- MgCd4Te5 (I-4m2), (001) biaxial strain, ε = -1%: HSE06 hybrid DFT lowest optical-branch frequency at the BZ center (negative for an imaginary mode) 30.22 cm⁻¹
- ZnHg2Te3 (I-4m2): SOGGA lowest optical-branch frequency at the BZ center (negative for an imaginary mode) 21.44 cm⁻¹
- Mn2Bi (P4/nmm): SevenNet-l3i5 (machine-learned potential) (remark: not the ground state) lowest optical-branch frequency at the BZ center (negative for an imaginary mode) 71.43 cm⁻¹
- Ba2AuN (R3m): PET-MAD-S 1.6 (machine-learned potential) lowest optical-branch frequency at the BZ center (negative for an imaginary mode) 44.29 cm⁻¹
- molybdenum dinitride (P63/mmc): r2SCAN meta-GGA lowest optical-branch frequency at the BZ center (negative for an imaginary mode) 160.0 cm⁻¹, average κL at 300 K 119.2 W/(m K), 300 K lattice thermal conductivity (LTC) transverse to the c axis 113.9 W/(m K), c-axis lattice thermal conductivity at 300 K 129.7 W/(m K), isotopically pure lattice thermal conductivity κ_pure at 300 K, averaged over x, y and z 167.6 W/(m K)
- TiCuPtAl (F-43m): DFT (PBEsol) lowest optical-branch frequency at the BZ center (negative for an imaginary mode) 95.24 cm⁻¹
- KLuO2 (P63/mmc), fixed KYO2 cell: DFT (PBEsol) lowest optical-branch frequency at the BZ center (negative for an imaginary mode) 37.60 cm⁻¹, one-third of the trace of the high-frequency dielectric tensor 3.724, long-wavelength index of refraction (isotropic average) 1.930, optical birefringence (extraordinary minus ordinary) -0.169
- zirconium monotelluride (I41md): rev-vdW-DF2 lowest optical-branch frequency at the BZ center (negative for an imaginary mode) 105.8 cm⁻¹
- Sc2GeS4 (R-3m): DFT-LDA lowest optical-branch frequency at the BZ center (negative for an imaginary mode) 16.36 cm⁻¹
- Ir2GaAl (P4/mmm): DFT-LDA lowest optical-branch frequency at the BZ center (negative for an imaginary mode) 91.99 cm⁻¹
- LiPd2Sn (Fm-3m): PET-MAD-S 1.6 (machine-learned potential) lowest optical-branch frequency at the BZ center (negative for an imaginary mode) 114.0 cm⁻¹
- BaSrZnWO6 (F-43m): DFT-LDA lowest optical-branch frequency at the BZ center (negative for an imaginary mode) -78.98 cm⁻¹